| Formula | Space group | Method | Result |
|---|---|---|---|
| AgGaNb2S5 | P3m1 | r2SCAN+rVV10 | cell volume (Z = 1) 171.3 Å³; volume per atom 19.03 Å³ |
| cubic HfNb3C4 | P-43m | PBE | conventional cell volume 116.4 Å³; number of atoms in the cell 8 |
| tetragonal Sc5RhPd4 | P4/mmm | r²SCAN | conventional cell volume (Z = 1) 176.0 Å³ |
| hexagonal PbZnTe2 | P-6m2 | PET-MAD-S 1.6+D3(BJ) (machine-learned potential) | conventional cell volume (Z = 2) 306.5 Å³ |
| hexagonal cesium nickel bromide | P63/mmc | HSE06 | cell volume (10 atoms) 322.7 Å³ |
| rhombohedral BaAu6Zn | R-3m | r²SCAN | volume of the unit cell (hexagonal axes, 24 atoms) 539.5 Å³ |
| triclinic AgCrO4 | P-1 | HSE06 | conventional cell volume 193.4 Å³; number of formula units Z 2 |
| trigonal InGa2NAs2 | P3m1 | PBE | volume of the unit cell 128.3 Å³; number of atoms in the cell 6 |
| Ni3RhPt2 | P4/mmm | r²SCAN | cell volume V 77.46 Å³; number of atoms in the cell 6 |
| Sc2Pd3Pt | R-3m | r²SCAN | cell volume V (hexagonal axes) 309.4 Å³; number of atoms in the cell 18 |
| FrK2AgAu2Bi2 | C2/m | HSE06 | unit-cell volume (Z = 2) 559.0 Å³ |
| NaCl-type ytterbium monoselenide | - | r²SCAN | unit cell volume (Z = 4) 196.0 Å³; volume per atom 24.50 Å³ |
| monoclinic Mg3BeGe4P8 | C2 | r²SCAN | unit-cell volume (32 atoms) 668.5 Å³ |
| Hf3SnSe7Te | P3m1 | rev-vdW-DF2 | unit cell volume 312.1 Å³; number of formula units Z 1 |
| tetragonal cadmium thioaluminate | I4/m | PBEsol | volume of the unit cell (14 atoms) 309.6 Å³ |
| KRbCd2F6 | Fm-3m | PBE | volume of the conventional unit cell 721.4 Å³; number of formula units Z 4; volume per atom 18.03 Å³ |
| monoclinic K3Sm2YSe6 | C2/m | r2SCAN+rVV10 | unit cell volume 702.5 Å³; number of atoms in the cell 24 |
| cubic Cs2HgInBr6 | Fm-3m | r²SCAN | cell volume V (40 atoms) 1434 Å³ |
| tetragonal ordered Hg0.5Zn0.5Te | P-4m2 | Stillinger-Weber (force field) | unit cell volume 247.4 Å³; number of atoms in the cell 8 |
| orthorhombic TlAgTeO3 | Iba2 | r2SCAN+rVV10 | unit-cell volume (Z = 8) 833.3 Å³ |
| monoclinic SnSi2O6 | C2 | MACE-MPA-0 (machine-learned potential) | conventional cell volume (Z = 2) 268.1 Å³; volume per atom 14.90 Å³ |
| orthorhombic YBa2Cu3O7 | Pmmm | PBEsol | volume of the conventional unit cell 168.4 Å³; number of atoms in the cell 13 |
| tetragonal ordered Ba0.5Sr0.5TiO3 | P4/mmm | PBEsol | unit cell volume (10 atoms) 122.4 Å³; volume per atom 12.24 Å³ |
| PbTiTeO6 | P-31c | r²SCAN | cell volume (18 atoms) 253.4 Å³ |
| orthorhombic tantalum monoboride | Pnma | r²SCAN | unit cell volume 89.92 Å³; number of atoms in the cell 8 |
| Hf3Nb3CN5 | P3m1 | PET-OMat-S (machine-learned potential) | volume of the unit cell 137.7 Å³; number of atoms in the cell 12 |
| tetragonal KMgSb | P4/nmm | r2SCAN+rVV10 | unit cell volume (6 atoms) 188.3 Å³ |
| ScHfTi2N4 | P2/m | r²SCAN | unit cell volume (8 atoms) 83.60 Å³ |
| trigonal CdZn2Te3 | P3m1 | PBEsol | volume of the unit cell (Z = 1) 179.9 Å³; volume per atom 29.98 Å³ |
| trigonal Al3As2Sb | P3m1 | PET-MAD-S 1.6 (machine-learned potential) | unit cell volume 150.2 Å³; number of formula units Z 1; volume per atom 25.03 Å³ |
| orthorhombic rubidium hydrosulfide | Cmcm | AM05 | cell volume V 318.9 Å³; number of formula units Z 4 |
| Ru2Al3 | I4/mmm | PET-OMat-S (machine-learned potential) | unit cell volume 138.4 Å³; number of formula units Z 2 |